DFT results

Q: What does optB86b-vdW give for Ta2W2Ru (space group I4/mmm)?
A: The volume of the conventional unit cell (Z = 2) is 162.2 Å³.

Task: estimate the vdW-DF3-opt1 result for TiIr (space group P4/mmm).
Answer: volume of the conventional unit cell 29.44 Å³ and number of atoms in the cell 2

Q: What does DFT (PBEsol) give for TaWMo (space group Fmm2)?
A: The volume of the conventional unit cell is 192.9 Å³ and the number of atoms in the cell is 12.

Q: What does r2SCAN meta-GGA give for Ca3La7Ce3N13 (space group R3)?
A: The volume of the conventional unit cell (hexagonal axes) is 1352 Å³, the number of atoms in the cell is 78 and the volume per atom is 17.33 Å³.

Q: What does PET-OMAD-S (machine-learned potential) give for MgPb3SnS5 (space group R3m)?
A: The volume of the conventional unit cell (hexagonal axes, 30 atoms) is 707.3 Å³.

Q: What does r2SCAN meta-GGA give for NbNi6Si (space group P-6m2)?
A: The volume of the conventional unit cell is 89.98 Å³ and the number of formula units Z is 1.

Q: What does DFT (PBEsol) give for I2O5 (space group C2)?
A: The volume of the conventional unit cell is 205.7 Å³ and the number of formula units Z is 2.

Task: estimate the SevenNet-l3i5 (machine-learned potential) result for KBSiS4 (space group I-4).
Answer: volume of the conventional unit cell (14 atoms) 315.7 Å³

Task: estimate the DFT (PBEsol) result for Ca3Mg2AgTl6Al3 (space group F222).
Answer: volume of the conventional unit cell 1487 Å³ and number of formula units Z 4

Task: estimate the AM05 result for MgCdSSe (space group P3m1).
Answer: volume of the conventional unit cell 103.8 Å³, number of formula units Z 1 and volume per atom 25.96 Å³

Q: What does DFT (PBEsol) give for Mg4SnSiO8 (space group P3m1)?
A: The volume of the conventional unit cell is 157.9 Å³, the number of formula units Z is 1 and the volume per atom is 11.28 Å³.

Q: What does r²SCAN+rVV10 give for TiCu3P2 (space group P-3m1)?
A: The volume of the conventional unit cell is 78.36 Å³, the number of formula units Z is 1 and the volume per atom is 13.06 Å³.

Q: What does revPBE+D3 give for CsLu7Se11 (space group Cmce)?
A: The volume of the conventional unit cell is 4172 Å³ and the number of atoms in the cell is 152.

Task: estimate the GAM result for YCuOS (space group R-3m).
Answer: volume of the conventional unit cell (hexagonal axes, 24 atoms) 386.8 Å³

Q: What does r²SCAN+rVV10 give for RbSrAu2Sb2 (space group P-3m1)?
A: The volume of the conventional unit cell (Z = 1) is 185.3 Å³.

Q: What does DFT (PBEsol) give for LuTaO4 (space group Pmn21)?
A: The volume of the conventional unit cell is 251.5 Å³, the number of atoms in the cell is 12 and the volume per atom is 20.96 Å³.